At the PBEsol level, a (110) thin film of CoIr$_{2}$ (about 9 Å thick ({100} on the underlying cubic axes)) shows a theoretical band gap of 0.00 eV. According to HSE06, a random substitutional alloy of Ca$_{1.8}$Ba$_{0.2}$CuO$_{3}$ (space group Immm) has a theoretical band gap of 3.18 eV. At the PBEsol level, InCd$_{2}$N (space group R-3m) (on the lattice of Mg2InN) shows a theoretical band gap of 0.00 eV. According to r2SCAN+rVV10, SnPuTl$_{2}$S$_{4}$ (space group P2/m) has a theoretical band gap of 0.00 eV. According to HSE06, Ba2In2Sb3 (space group C2/m) has a theoretical band gap of 0.00 eV. According to HSE06, MnLaF$_{7}$ (space group P2$_{1}$/c) has a theoretical band gap of 5.38 eV. At the r²SCAN level, NbNaCs$_{2}$OF$_{5}$ (space group I4mm) shows a theoretical band gap of 1.78 eV. Experiment gives unstrained NbS2 (phase not stated) a band gap of 0 eV (a metal, no gap). According to vdW-DF, NbS$_{2}$ (space group P-6m2) (+1.5% shear strain between [11-20] and [1-100]) has a theoretical band gap of 0.00 eV. According to HSE06, PdCoSi (space group P4/nmm) (on the lattice of PdPtSi) has a theoretical band gap of 0.00 eV. At the HSE06 level, RhAl$_{3}$S$_{6}$ (space group R-3) shows a theoretical band gap of 1.94 eV. According to HSE06, SnMg$_{2}$SiN$_{4}$ (space group I-42m) has a theoretical band gap of 2.67 eV. According to HSEsol, Zn$_{3}$Au$_{5}$PdMg$_{3}$ (space group Imm2) (+1.5% uniaxial strain along [100]) has a theoretical band gap of 0.00 eV.